First-principles data

r2SCAN predicts that Zn₄SSeTe₂ (space group P3m1) has an E_form of -0.7 eV per atom.
r2SCAN predicts that Al₃YbSrO₇ (space group Cmm2) has a Sr-site V_zz of -7.87 ×10²¹ V/m², a Sr quadrupolar asymmetry parameter η_Q of 0.68, an absolute value of the nuclear quadrupole coupling constant of strontium of 58.0 MHz and a frequency of the uppermost Sr NQR line of 9.30 MHz.
HSE06 gives Ba₂SiTe₄ (space group P2₁/m) a calculated bandgap of 1.8 eV.
PBEsol+DMFT gives Ti₂Hf₂CN₃ (space group Pmmm) a maximum long-time d-shell magnetic moment in the paramagnetic phase of 0.099 Bohr magnetons, a largest instantaneous d-electron local moment of 1.463 Bohr magnetons and a mass enhancement m*/m of 1.121.
r2SCAN gives In₅ZnSc₂ (space group Amm2) an elastic constant C11 of 99.1 GPa, an elastic constant C12 of 52.5 GPa, an elastic constant C13 of 52.4 GPa, an elastic constant C22 of 96.2 GPa, an elastic constant C23 of 53.6 GPa and an elastic constant C33 of 102 GPa.
PBEsol+DMFT at 600 K with a fixed double counting predicts that TiFeAl (space group Pnma) (double counting: fixed, bands: pbesol, kelvin: 600) has a smaller of the magnetic-ion shares of the valence and conduction band edge states in DMFT, taken as 0 when no gap exists or a wide band sets it of 0.00 %.
r2SCAN predicts that Al₂Zn₄Cd (space group C2/m) has a lowest optical phonon frequency at Γ (imaginary shown as negative) of 34.95 cm-1.
r2SCAN+rVV10 gives In₂SrCl₄ (space group C2/m) an energy above the convex hull of 83 meV per atom, an atomization energy per atom of 3.53 eV per atom and a density of 3.39 g/cm3.
r2SCAN+rVV10 predicts that PbBrCl (space group Pnma) has a Pb-site V_zz of 2.00 ×10²¹ V/m², a Pb quadrupolar asymmetry parameter η_Q of 0.35, a Br-site V_zz of 2.10 ×10²¹ V/m², a Br quadrupolar asymmetry parameter η_Q of 0.71, an absolute value of the nuclear quadrupole coupling constant of bromine of 15.7 MHz and a frequency of the uppermost Br NQR line of 8.49 MHz.
SOGGA gives Zn₂LaSrSi₂ (space group C2/m) an average volume per atom of 22 Å³/atom.
r2SCAN, against HSE06's band edges predicts that an interstitial cobalt atom (Coᵢ) in Ti₃Zr₂Pb₅O₁₅ (space group Pmm2) has a depth of the donor charge transition level from the CBM of 0.23 eV and a depth of the defect's deepest level from the nearer band edge of 1.29 eV.
r2SCAN predicts that ScAsTe (space group Pnma) has an E_form of -1.1 eV per atom.